Computed values

According to DFT (r2SCAN), La2CuAgSi2 (P-6m2) has a permittivity at 633 nm (ε1) of 0.84 and a permittivity at 633 nm (ε2) of 15. According to DFT (r2SCAN), hexagonal La₆AuAl₂ (P-62m, #189) has a volume of 30.9 Å³/atom. At the DFT (r2SCAN) level, VMoMn4 (C2) shows a magnetic moment of 0.00 μB/atom. At the DFT (r2SCAN) level, orthorhombic Sr₂Ca₃Mg₃ (Immm, #71) shows a bulk modulus of 19 GPa.